Compound & Space group & Case & Method & Remark & Formation energy with Fermi level at valence band top (charge 0) [eV] & Formation energy with Fermi level at valence band top (charge -1) [eV] \\
\hline
CdBeSe$_2$ & Pna2$_1$ & Li atom occupying a Cd lattice site (Li$_{Cd}$), in the growth environment that most promotes this defect & r2SCAN with HSE06 band edges & further charges may be stable & 0.90 & 1.19 \\